DFT results

KO₅SbZr (C2/c) by r²SCAN+D3(BJ)-ATM → mean high-frequency relative permittivity 3.544, direction-averaged n(0) 1.883
HfMoTa₄ (Amm2) by MACE-MPA-0 (machine-learned potential) → formation energy 0.03 eV per atom
double perovskite Ca₃O₆Os by r²SCAN shifted to the HSE06 gap → theoretical energy difference ΔE (absorption onset minus band gap) 0.09 eV, E_onset (direct absorption, α = 10/μm) 1.45 eV, ideal solar cell efficiency for a 0.5 μm thick absorber with direct absorption only 26.2 %
Co₂Sc₂Si (C2/c) by DFT-r2SCAN → maximum sphere-projected spin moment 0.80 μB, average spin splitting in the highest 1 eV of occupied states 0.132 eV, mean spin-splitting energy over the first 1 eV of the unoccupied bands 0.081 eV, max. current spin polarization P_max 17 %, ΔE (lowest non-altermagnetic order minus lowest altermagnetic order) 6.4 meV per magnetic atom
Pd₂Y₃Zn₉ (Immm) by DFT-r2SCAN → Bader volume averaged over Y sites 15.9 Å^3, Bader volume averaged over Pd sites 21.0 Å^3, Bader volume averaged over Zn sites 17.1 Å^3
Cu₂Ga₃Sr (Cmcm) by DFT-r2SCAN → resistivity × MFP, worst axis 73.3 ×10⁻¹⁶ Ω m²
Al₂As₃In₂P (Pmm2) by evGW0@r²SCAN → theoretical energy gap 1.84 eV
non-crystalline Al₂₁.₇Hf₁₇.₇O₄₆.₁N₁₄.₆ by DFT-r2SCAN (remark: a learned potential made the glass) → dielectric constant κ (static) 14.875
Cu₂F₈Zn (P2₁/c), for T = 300 K by DFT-r2SCAN → lattice thermal conductivity 1.9 W m⁻¹ K⁻¹, κ_L (isotopically pure) 1.9 W m⁻¹ K⁻¹, lattice thermal conductivity at a crystallite size of 100 nm 1.6 W m⁻¹ K⁻¹, lattice thermal diffusivity 0.66 mm²/s, C_V/V 2.84 MJ/(m³ K), heat-capacity-weighted mean anharmonic linewidth relative to frequency (%) 4.2
Cs2Sc(HPO3)2Cl (P-3m1) by G0W0 with spin-orbit coupling → theoretical energy gap 8.34 eV
RbNa2PO4 (Pna21) by DFT-r2SCAN → volumetric mass density 3.27 g cm⁻³, E_compound − E_competing phases -6 meV/atom, atomization energy per atom 4.58 eV per atom
Ga₆P₅Sb (P3m1) by DFT-r2SCAN → lowest zone-center optical phonon frequency (negative if imaginary) 39.48 cm⁻¹, average lattice thermal conductivity at 300 K 31.57 W m⁻¹ K⁻¹, lattice thermal conductivity perpendicular to the c axis at 300 K 39.42 W m⁻¹ K⁻¹, isotropic average of the lattice thermal conductivity tensor at 300 K in the absence of isotopic disorder 32.94 W m⁻¹ K⁻¹
Zn5SSe4 (R3m) by DFT-PBEsol → formation energy -0.69 eV per atom
Am₂O₇Sn₂ (Fd-3m) by DFT-HSE06 → theoretical direct gap E_g^dir 2.50 eV
Cu₂SiSr (10-14) surface (R-3m), top layer Cu, then SrSi by DFT-r2SCAN → electron work function 3.19 eV
CrGa₃O₆ (P2₁/m) by a learned potential, on slabs that it relaxed and DFT didn't → Wulff-averaged surface energy from slabs optimized by a machine learning interatomic potential without DFT relaxation 1.13 J/m², Wulff area fraction of the main facet family from slabs relaxed with a machine-learning potential but not with DFT 44 %, equilibrium crystal shape (ECS) flatness (slabs relaxed by ML potential, not DFT) 1.61, elongation of the Wulff construction from slabs optimized with a machine learning interatomic potential but not with DFT 1.19, ECS sphericity from MLFF-relaxed slabs without DFT relaxation 0.81